Calculated properties

formula; space group; theory; result
orthorhombic Ba1 Ca1 Mg1 P2; #36; r2SCAN+rVV10; "electron effective mass along [100] 0.19 mₑ; m_e* along c 0.73 mₑ; electron mass parallel to the b-axis 0.97 mₑ"
double perovskite Ca₂GaTaO₆; -; r2SCAN meta-GGA; "effective electron mass at 6° to the ab-plane normal 1.2 mₑ; electron mass parallel to the b-axis 1.5 mₑ; m_e* at 6° from a 1.9 mₑ"
monoclinic F3 Na1 Pd1; #11; r2SCAN meta-GGA; "electron mass parallel to the b-axis 2.3 mₑ; m_e* (17° from a*) 3.8 mₑ; m_e* (17° from [001]) 6.6 mₑ"
trigonal Ag1 Cl6 Na1 Tc1; #163; r2SCAN meta-GGA; "electron eff. mass (ab plane) 4.9 mₑ; m_e* along c 5.4 mₑ"
monoclinic Ge1 Na1 O5 P1; #15; r2SCAN meta-GGA; "m_e* (6° from [001]) 0.48 mₑ; electron mass parallel to the b-axis 0.59 mₑ; m_e* (6° from a*) 0.68 mₑ"
AgBi2S3F; P21/m; r2SCAN meta-GGA; "electron mass parallel to the b-axis 0.26 mₑ; m_e* (2° from a*) 0.50 mₑ; m_e* (2° from [001]) 1.3 mₑ"
monoclinic Br2 Cd1 O2 Sn2; #12; r2SCAN+rVV10; "m_e* at 12° from a 0.30 mₑ; electron mass parallel to the b-axis 0.42 mₑ; effective electron mass at 12° to the ab-plane normal 1.5 mₑ"
monoclinic Ca1 Mn3 O6; #14; r2SCAN+U; "m_e* along c 14 mₑ; electron mass parallel to the b-axis 27 mₑ"
Mn2OF3; Cmcm; r2SCAN+U; "electron mass parallel to the b-axis 0.32 mₑ; electron effective mass along [100] 1.9 mₑ; m_e* along c 2.7 mₑ"
triclinic Au1 Cl2 Se6; #2; r2SCAN+rVV10; "conduction-band effective mass at 18° from [11̄0] 1.2 mₑ; effective electron mass at 18° to the ab-plane normal 2.5 mₑ; conduction-band effective mass at 24° from [110] 20 mₑ"
Ag2HgO2; P43212; r2SCAN meta-GGA; "electron eff. mass (ab plane) 1.5 mₑ; m_e* along c 0.64 mₑ"
rhombohedral Br1 Li1 Se1 Sr1; #166; r2SCAN+rVV10; "electron eff. mass (ab plane) 0.47 mₑ; m_e* along c 1.1 mₑ"
Cs2TlSbBr6; P21/c; r2SCAN+rVV10; "m_e* at 11° from a 0.44 mₑ; effective electron mass at 11° to the ab-plane normal 0.48 mₑ; electron mass parallel to the b-axis 0.54 mₑ"
rhombohedral Al3 Rh1 S6; #148; r2SCAN meta-GGA; "electron eff. mass (ab plane) 0.78 mₑ; m_e* along c 0.87 mₑ"
monoclinic Br2 Cs2 I4 Zr1; #12; r2SCAN+rVV10; "electron mass parallel to the b-axis 0.74 mₑ; conduction-band effective mass at 26° from [101̄] 11 mₑ; conduction-band effective mass at 11° from [101] 32 mₑ"
monoclinic O5 Rb2 Si2; #15; r2SCAN meta-GGA; "electron effective mass along [100] 0.46 mₑ; electron mass parallel to the b-axis 0.47 mₑ; m_e* along c 0.52 mₑ"